DFT results

We ran r2SCAN meta-GGA on Al1 La1 Mg1 Y1 [P4mm] and found that its lattice parameter along the a axis is 3.757 Å, its c-axis length is 7.784 Å, its volumetric mass density is 4.218 g/cm^3, its average nearest-neighbor distance is 3.211 Å and its mean nearest-neighbour (NN) distance of aluminum for a coordination number of 13 is 3.413 Å.
When Rb3KBe2F8 [P-3m1] is calculated with r2SCAN meta-GGA, the in-plane (ab) electron effective mass is 0.53 mₑ and the conduction-band effective mass along c is 0.55 mₑ.
When Al9 Ti1 W2 [Fmmm] is calculated with r2SCAN meta-GGA, the ΔEf is -0.3 eV atom⁻¹.
When Br9 Cd2 Rb3 Sr1 [P-3m1] is calculated with r²SCAN+rVV10, the effective hole mass parallel to the ab plane is 1.7 mₑ and the hole mass parallel to the c-axis is 3.1 mₑ.
We ran HSE06 hybrid DFT on a neutral Al vacancy (VAl) (next to 4 P) in Al4 N1 P3 [Amm2] (calculated in a cell of 32 atoms) and found that its theoretical E_LUMO − E_HOMO is 0.000 eV.
When Zr substituting for La (ZrLa) in Br2 F1 La2 N1 [Ibam] is calculated with r²SCAN with HSE06 band edges (remark: further charges may be stable), the 0–0 transition energy for hole capture starting from charge state 0 is 3.01 eV, the Franck–Condon relaxation energy on hole trapping by the 0 charge state is 0.83 eV, the average phonon energy for hole capture in charge state 0 is 49 meV, the classical NMP hole-capture barrier (initial charge state 0) is 1.42 eV, the luminescence band maximum for radiative capture of a hole by the defect with charge 0 is 2.17 eV and the PL band width W(300 K) for hole capture by the 0 state is 0.55 eV.
When BiAmO2Cl2 [P4mm] is calculated with r2SCAN meta-GGA, the magnetic polarization J is 0.63 T.
We ran MACE-MPA-0 (machine-learned potential) on Ba3Sc4O9 [R-3] and found that its lowest zone-centre optic mode frequency (negative when imaginary) is 51.97 cm-1.